Calculated properties

crystal	symmetry	theory	result
KAu4Sn6	Fddd	r2SCAN	unscreened Drude plasma energy 3.64 eV; minimum unscreened plasma energy over polarizations 2.28 eV; lowest plasmon energy 11.85 eV; plasmonic FOM (−Re ε/Im ε) at 633 nm 0.39; solar absorptivity of the opaque material 33 %; visible light transmittance of a 10 nm film 21 %
beta-Ni3Sb	Fm-3m	r2SCAN	unscreened Drude plasma energy 6.48 eV; lowest plasmon energy 20.04 eV; plasmonic FOM (−Re ε/Im ε) at 633 nm 0.25; solar absorptivity of the opaque material 41 %; visible light transmittance of a 10 nm film 46 %; interband ε$_{2}$ averaged over 800–2500 nm 12
orthorhombic AlDy	#57	r2SCAN	unscreened Drude plasma energy 2.29 eV; minimum unscreened plasma energy over polarizations 1.59 eV; lowest plasmon energy 13.92 eV; plasmonic FOM (−Re ε/Im ε) at 633 nm 0.15; solar absorptivity of the opaque material 42 %; visible light transmittance of a 10 nm film 25 %
CaYAuSi3	Fmmm	r2SCAN	unscreened Drude plasma energy 3.43 eV; minimum unscreened plasma energy over polarizations 3.02 eV; solar absorptivity of the opaque material 53 %; visible light transmittance of a 10 nm film 25 %; interband ε$_{2}$ averaged over 800–2500 nm 16
La3Pt4Sn4	Immm	r2SCAN	unscreened Drude plasma energy 3.11 eV; minimum unscreened plasma energy over polarizations 2.54 eV; lowest plasmon energy 12.94 eV; solar absorptivity of the opaque material 45 %; visible light transmittance of a 10 nm film 26 %; hyperbolic bandwidth 0.00 eV
tetragonal Pt$_{2}$Ca$_{5}$Ge	#140	r2SCAN	unscreened Drude plasma energy 2.28 eV; minimum unscreened plasma energy over polarizations 1.92 eV; lowest plasmon energy 10.98 eV; plasmonic FOM (−Re ε/Im ε) at 633 nm 0.10; solar absorptivity of the opaque material 50 %; visible light transmittance of a 10 nm film 34 %
YPd4Al8	I4/mmm	r2SCAN	unscreened Drude plasma energy 4.74 eV; minimum unscreened plasma energy over polarizations 4.43 eV; lowest plasmon energy 16.52 eV; plasmonic FOM (−Re ε/Im ε) at 633 nm 0.18; solar absorptivity of the opaque material 40 %; visible light transmittance of a 10 nm film 26 %
monoclinic Ag$_{2}$PdCa$_{8}$	#12	r2SCAN	unscreened Drude plasma energy 3.29 eV; minimum unscreened plasma energy over polarizations 3.12 eV; lowest plasmon energy 9.52 eV; plasmonic FOM (−Re ε/Im ε) at 633 nm 1.2; solar absorptivity of the opaque material 32 %; visible light transmittance of a 10 nm film 54 %